Simulation summary

According to rev-vdW-DF2, Hf4MoSe5Te5 [P3m1] has a conventional cell volume (15 atoms) of 393.3 Å³. At the GGA-PBE level, Ca2 O6 Pb1 Sn1 [#12] shows a conventional cell volume of 276.2 Å³ and a number of atoms in the cell of 20. At the PBE+D3(BJ) level, Ge1 Mg1 O2 [#11] shows a unit cell volume (Z = 2) of 109.6 Å³ and a volume per atom of 13.70 Å³. At the r²SCAN level, ZrSnO4 [Cmmm] shows a volume of the conventional unit cell of 150.2 Å³, a number of atoms in the cell of 12 and a volume per atom of 12.52 Å³. According to r2SCAN+U, Ba2 Co1 Nb1 O6 [#127] has a unit cell volume (Z = 2) of 269.8 Å³ and a volume per atom of 13.49 Å³. At the r²SCAN level, Au1 Rh1 Th2 [#187] shows a conventional cell volume of 106.2 Å³ and a number of formula units Z of 1. According to PET-OMat-S (machine-learned potential), HfSe [P63/mmc] has a cell volume of 77.32 Å³ and a number of formula units Z of 2. According to r²SCAN, Ge4 Pd3 Ru1 [#6] has a unit-cell volume (Z = 1) of 125.6 Å³. According to r²SCAN, BeGeN2 [Pbam] has a cell volume of 149.0 Å³ and a number of atoms in the cell of 16. According to r²SCAN, B1 Cs1 S6 Sn2 [#1] has a volume of the unit cell of 261.6 Å³ and a number of formula units Z of 1. According to r2SCAN+rVV10, Lu1 S2 Tl1 [#164] has a unit cell volume of 99.48 Å³ and a number of atoms in the cell of 4. At the r2SCAN+rVV10 level, La5 Te4 Tl1 [#87] shows a unit cell volume of 682.4 Å³, a number of atoms in the cell of 20 and a volume per atom of 34.12 Å³.